We ran DFT-r2SCAN on alpha-PbO<sub>2</sub> (Pbcn, No. 60) and found that its ⟨ω<sub>ph</sub>⟩ is 301 1/cm, its Debye temperature from the first moment of the phonon density of states is 577 K, its largest gap in the vibrational density of states (VDOS) is 24 1/cm, its energy of zero-point lattice vibrations is 55.9 meV per atom and its specific heat capacity at constant volume c<sub>V</sub> (T = 298 K) is 0.255 J/g·K. When BaAl4S7 (Pmn21) is calculated with r2SCAN+rVV10, the heat of formation is -1.54 eV per atom. We ran phonons alone in r2SCAN, at 300 K on PdBe<sub>5</sub> (F-43m, No. 216) (spin-orbit: if heavy) and found that its resistivity due to electron-phonon scattering at 300 K is 23.68 μΩ·cm and its electron λ<sub>mfp</sub> (300 K, r2SCAN, any SOC correction applied) is 13.0 nm. We ran DFT-r2SCAN on CuAsO<sub>4</sub> (I-4, No. 82) and found that its ΔE<sub>hull</sub> is 124 meV per atom, its crystal binding energy relative to isolated atoms is 3.92 eV per atom and its volumetric mass density is 4.40 g/cm³. We ran r2SCAN with HSE06 band edges on iron on the silicon site in zinc-blende Ge<sub>0.5</sub>Si<sub>0.5</sub> (remark: further charges may be stable) and found that its number of unpaired spins in charge state 0 is 4 and its number of unpaired spins in charge state -1 is 3. When YPd<sub>3</sub>In<sub>2</sub> (Pnma, No. 62) is calculated with DFT-r2SCAN, the EFG V<sub>zz</sub> (Y) is -3.82 ×10²¹ V/m² and the asymmetry parameter of the electric field gradient at Y is 0.85. When Ge<sub>3</sub>Te<sub>2</sub>Se (P3m1, No. 156) is calculated with r2SCAN + spin-orbit coupling (remark: The undoped crystal's own electrons and holes change the coefficient by 10 μV/K or more up to 10¹⁸ per cm³ at 600 K and up to 10¹⁹ at 900 K, and the second set's often at heavier doping and lower temperature too. Those values, of which some even have their sign reversed, hang on the gap, and on giving electrons and holes the same relaxation time. r2SCAN usually makes a gap too narrow. HSE06 gives these bands a gap of 0.57 eV), the carrier concentration n = p in the undoped material at 300 K is 3e+15 cm⁻³, the carrier concentration n = p in the undoped material at 600 K is 6.6e+17 cm⁻³ and the carrier concentration n = p in the undoped material at 900 K is 5.9e+18 cm⁻³. We ran DFT-r2SCAN on In<sub>2</sub>AlCrS<sub>6</sub> (C2/c, No. 15) and found that its elastic stiffness constant C<sub>46</sub> is 8.3 GPa.